When RbTl<sub>3</sub>InF<sub>7</sub> in P1, No. 1 is calculated with HSE06, the conventional cell volume is 252.7 Å³, the number of formula units Z is 1 and the volume per atom is 21.06 Å³.
When ZrPd<sub>2</sub> in I4/mmm, No. 139 is calculated with r²SCAN, the cell volume (6 atoms) is 103.0 Å³.
We ran MACE-MPA-0 (machine-learned potential) on ScCa2TaO6 in P4/mmm and found that its volume of the conventional unit cell (10 atoms) is 132.1 Å³.
We ran MACE-MPA-0 (machine-learned potential) on Lu<sub>2</sub>Sn<sub>2</sub>O<sub>7</sub> in Fd-3m, No. 227 and found that its cell volume is 1103 Å³ and its number of atoms in the cell is 88.
We ran PET-OMAD-S (machine-learned potential) on Ga<sub>2</sub>Al<sub>2</sub>N<sub>3</sub>As in Cm, No. 8 and found that its cell volume V (Z = 2) is 214.3 Å³.
When CsSc<sub>8</sub>Te<sub>10</sub> in Pmm2, No. 25 is calculated with r²SCAN, the unit cell volume is 1188 Å³ and the number of formula units Z is 2.
We ran r²SCAN on FeCoB in P4/mbm, No. 127 and found that its unit cell volume is 106.3 Å³, its number of atoms in the cell is 12 and its volume per atom is 8.860 Å³.
When ordered Hf<sub>0.125</sub>Zr<sub>0.125</sub>Ti<sub>0.75</sub>N in Amm2, No. 38 is calculated with GGA-PBE, the conventional cell volume (32 atoms) is 328.7 Å³.
We ran r²SCAN+U+rVV10 on CoSnF<sub>7</sub> in P2<sub>1</sub>/c, No. 14 and found that its volume of the conventional unit cell (36 atoms) is 445.7 Å³ and its volume per atom is 12.38 Å³.
When HgCdSe<sub>2</sub> in P-4m2, No. 115 is calculated with r²SCAN+rVV10, the cell volume is 114.8 Å³ and the number of formula units Z is 1.
We ran r²SCAN on TmMn<sub>6</sub>Al<sub>6</sub> in Imm2, No. 44 and found that its cell volume (26 atoms) is 400.7 Å³.
We ran r²SCAN+U on Na<sub>2</sub>MnNb<sub>2</sub>O<sub>5</sub> in R3m, No. 160 and found that its volume of the conventional unit cell (hexagonal axes) is 336.3 Å³, its number of atoms in the cell is 30 and its volume per atom is 11.21 Å³.
We ran r²SCAN on TiNi<sub>2</sub> in Fd-3m, No. 227 and found that its volume of the conventional unit cell (24 atoms) is 293.5 Å³ and its volume per atom is 12.23 Å³.
We ran r²SCAN+rVV10 on CuMg<sub>12</sub>Zn<sub>3</sub>Te<sub>16</sub> in I-43m, No. 217 and found that its cell volume V (64 atoms) is 2038 Å³ and its volume per atom is 31.85 Å³.
When AgCu<sub>2</sub>SbSe<sub>4</sub> in I-42m, No. 121 is calculated with PET-MAD-S 1.6 (machine-learned potential), the unit cell volume is 386.9 Å³ and the number of atoms in the cell is 16.
We ran r²SCAN on LuCo<sub>2</sub>Ge<sub>2</sub> in I4/mmm, No. 139 and found that its volume of the unit cell (Z = 2) is 150.2 Å³.
When CaRu<sub>2</sub>GeAs in I4mm, No. 107 is calculated with r²SCAN, the conventional cell volume (Z = 2) is 179.7 Å³.
When Zr<sub>3</sub>RuLiZn in I4/mmm, No. 139 is calculated with r²SCAN, the cell volume is 433.0 Å³, the number of formula units Z is 4 and the volume per atom is 18.04 Å³.
We ran PET-OMAD-S (machine-learned potential) on BaPdZn3 in I4mm and found that its unit cell volume (10 atoms) is 208.1 Å³ and its volume per atom is 20.81 Å³.
We ran PET-OMat-S (machine-learned potential) on GeSiO4 in Cmmm and found that its volume of the unit cell is 106.4 Å³ and its number of formula units Z is 2.
When ordered Hf<sub>0.6</sub>Ti<sub>0.4</sub>S<sub>2</sub> in C2/m, No. 12 is calculated with rVV10, the volume of the unit cell (30 atoms) is 644.9 Å³ and the volume per atom is 21.50 Å³.
When CdAlSbSe in Pmn21 is calculated with r²SCAN+rVV10, the cell volume is 228.3 Å³, the number of atoms in the cell is 8 and the volume per atom is 28.54 Å³.
We ran PET-OMat-S (machine-learned potential) on In2GaAlN4 in Cm and found that its volume of the conventional unit cell (16 atoms) is 215.7 Å³.
We ran PET-OMat-S (machine-learned potential) on Cd<sub>2</sub>SeTe in P3m1, No. 156 and found that its conventional cell volume is 132.2 Å³, its number of formula units Z is 1 and its volume per atom is 33.06 Å³.